DFT results

Task: estimate the r2SCAN shifted to the HSE06 gap result for FeSr₃N₃ (No. 63).
Answer: a-axis refractive index at 589 nm 2.31, index of refraction along b at a wavelength of 589 nm 2.34 and nc(589 nm) 2.52

Q: What does HSE06 + SOC give for holes in SnZrF₆ (No. 225)?
A: The thermopower at 900 K for a doping level of 1e+18 cm⁻³ is 728 uV/K, the thermopower at 900 K for a doping level of 1e+19 cm⁻³ is 530 uV/K, the thermopower at 900 K for a doping level of 1e+20 cm⁻³ is 333 uV/K and the thermopower at 900 K for a doping level of 1e+21 cm⁻³ is 148 uV/K.

Q: What does HSE06 give for NiGeF₄ (No. 31)?
A: The calculated Eg is 5.1 eV.

Q: What does r²SCAN give for V_Cd⁰ in CdSiAsP (No. 24) (Cd-rich)?
A: The formation energy without structural relaxation is 3.19 eV.

Task: estimate the r2SCAN+rVV10 result for CmPSe₄ (No. 2).
Answer: principal component of the electric field gradient at the phosphorus site -1.66 ×10²¹ V/m² and asymmetry parameter η of the P EFG tensor 0.48

Task: estimate the r2SCAN+rVV10 result for AgTlO₂ (No. 166).
Answer: total magnetic moment per atom 0.0 μ_B/atom

Q: What does r²SCAN give for Ga₄Ba (No. 139) (spin-orbit: if heavy)?
A: The electron-phonon resistivity at 300 K along the direction of highest conductivity is 17.73 uOhm cm, the ρ_max/ρ_min over crystal directions is 2.15, the r2SCAN Ziman electron-phonon resistivity at 77 K, SOC-corrected where applicable is 3.98 uOhm cm, the phonon-limited TCR at 300 K (r2SCAN, including any SOC correction) is 0.351 % per K, the electron Drude lifetime τD at T = 300 K from r2SCAN, with spin–orbit correction if any is 10.0 fs and the bare plasma frequency from the r2SCAN functional, after any correction for spin-orbit effects is 4.76 eV.

Task: estimate the r²SCAN result for Al₂Au₃Pd₃ (No. 189).
Answer: worst-axis resistivity scaling figure of merit ρ0 × λ 11.3 ×10⁻¹⁶ Ω m²

Q: What does r2SCAN+rVV10 give for C14H8Cu2N6O (C2/c)?
A: The enthalpy of formation is 0.1 eV per atom.

Experimentally, Cd0.75Hg0.25Te (alloy, F-43m) has an optical gap of 1.03 eV (film, electrodeposited, annealed at 300 C, optical absorption).
Task: estimate the r2SCAN+rVV10 result for Cd3HgTe4 (R3m).
Answer: calculated smallest direct gap 0.499 eV

Q: What does r²SCAN give for the (100) facet of ScAuS₂ (No. 62)?
A: The surface ionization potential is 6.4 eV.

Q: What does GGA-PBEsol give for AlMn (No. 221) (under biaxial strain of +1.6% in the (110) plane, other dimensions fixed)?
A: The lowest q = 0 optical phonon frequency ν_opt (minus sign if imaginary) is 318.6 cm^-1.

Task: estimate the r2SCAN+rVV10 result for HgIn2Te3Se (P1).
Answer: volume 34 Å3/atom

Task: estimate the HSE06 result for Pa₂MgRb₂Se₆ (No. 12).
Answer: calculated direct gap Eg^dir 2.17 eV

Task: estimate the r²SCAN result for Nb₂SrLi₂O₇ (No. 63).
Answer: hydrostatic bulk modulus 112 GPa

Task: estimate the BLYP result for Ba₆SbB₃S₁₂ (No. 14) (remark: it relaxed far from the starting structure).
Answer: calculated direct gap Eg^dir 2.61 eV

Task: estimate the HSE06 result for Al₂AuCuTe₄ (No. 82) (2 GPa).
Answer: volume 28 Å3/atom

Q: What does r²SCAN give for the (110) facet of NbKF₆ (No. 132) (outermost layer F, subsurface 2 F)?
A: The energy of filled surface states above the top of the valence band is 0.13 eV and the half the trace of the surface stress tensor (tensile positive) is 0.3 N/m.

Q: What does r²SCAN give for ordered Cd₀.₂₅Hg₀.₇₅Te (No. 160)?
A: The lowest q = 0 optical phonon frequency ν_opt (minus sign if imaginary) is 17.67 cm^-1.

Task: estimate the HSE06 result for ZnK₃F₆ (No. 2) ((001) biaxial strain, ε = -1.5%) (remark: doubtful: a missing or small moment may come from starting with too little spin, or none).
Answer: calculated Eg 0.0 eV

Task: estimate the r²SCAN result for substitutional Ge on the Ga site at the Pd(001)/GaN(0001) interface (at a coverage of 1.42 × 10¹⁴ atoms cm⁻²) (remark: a lone dopant may differ; an idealized interface; this method failed its lab check on Si and Ge).
Answer: electron Schottky barrier height shift, doped minus undoped -0.07 eV

Q: What does r2SCAN+rVV10 give for ZnBa₂AsP (No. 59)?
A: The band gap pressure coefficient is -12.4 meV/GPa, the calculated volume deformation potential of the band gap aV is 0.54 eV, the calculated logarithmic volume derivative of the minimum direct bandgap is -0.02 eV and the hydrostatic bulk modulus is 43.6 GPa.

Q: What does r²SCAN give for In₂Mg₅Ca (No. 71)?
A: The shear modulus is 21.5 GPa, the E-modulus is 54.4 GPa, the lateral contraction ratio ν is 0.27, the density is 3.31 g cm⁻³, the hydrostatic bulk modulus is 36.6 GPa and the universal anisotropy factor AU is 2.3.

Q: What does r2SCAN+rVV10 give for F4̄3m GaSb(110) with a F4̄3m ZnS(110) overlayer?
A: The ideal work of separation (W_sep) is 0.363 J m⁻², the minimum atom–atom distance between film and substrate is 2.39 Å and the interface dipole barrier is 0.364 eV.